Simulation summary

| compound | space group | theory | conventional cell volume [Å³] | number of atoms in the cell |
|---|---|---|---|---|
| ordered Mg0.25Cd0.75Se0.25Te0.75 | Amm2 | hybrid DFT (HSE06) | 531.6 | 16 |